PET-MAD, harmonic, at constant volume, on a structure that the potential relaxed and DFT didn't gives Ti3AlP4 (P3m1) a harmonic heat capacity at 298 K by a learned potential of 169.6 J/(mol K). PBEsol+DMFT gives orthorhombic Sr2CuS3 (Immm) an electronic specific heat coefficient of 1.680 mJ/(mol K²). r²SCAN+rVV10 gives a-GaGeSbTe (atomic ratio Ga:Ge:Sb:Te = 6:13:28:53) (remark: a learned potential made the glass) a vibrational entropy at 300 K of 5.80 k_B per atom and an energy of zero-point motion of 18.6 meV per atom. PBEsol+DMFT gives WC-type molybdenum mononitride (MoN) (P-6m2) (+3.6% shear strain between [11-20] and [0001]) an electronic specific heat coefficient of 3.070 mJ/(mol K²). r²SCAN predicts that orthorhombic YScPdGa (Amm2) has a hull distance of 64 meV per atom, an E_coh of 4.54 eV/atom, a Fermi-level density of states of 0.58 per eV per atom, a bare electronic specific heat coefficient γ of 5.48 mJ/(mol K²) and a ρ_calc of 6.08 g/cc. r²SCAN gives hexagonal ScZr2Ga6 (P6/mmm) a hull distance of 61 meV per atom, an E_coh of 4.18 eV/atom, a Fermi-level density of states of 0.34 per eV per atom, a bare electronic specific heat coefficient γ of 7.29 mJ/(mol K²) and a ρ_calc of 6.68 g/cc. r²SCAN gives Co3Pt (Cmmm) a hull distance of 96 meV per atom, an E_coh of 4.99 eV/atom, a Fermi-level density of states of 0.72 per eV per atom, a bare electronic specific heat coefficient γ of 6.76 mJ/(mol K²), a ρ_calc of 12.59 g/cc and a ΔHf (incl. SOC) of -0.019 eV/atom. r²SCAN+DMFT at 600 K with a fixed double counting, paramagnetic gives β-molybdenum diboride (R-3m) a calculated paramagnetic-phase band gap from dynamical mean-field theory of 0.0 eV, a DFT+DMFT mass enhancement factor of 1.09, a DMFT Sommerfeld coefficient per mole of formula units of 2.2 mJ/(mol K²), a largest equal-time local moment ⟨m_z²⟩^(1/2) from dynamical mean-field theory (DMFT) of 1.72 μB and a largest long-lived local moment along one axis in paramagnetic DMFT of 0.09 μB. Experimentally, MoB2 (phase not stated) has a band gap of 0 eV (a metal, no gap) and a Sommerfeld coefficient of 3.39 mJ/(mol K²).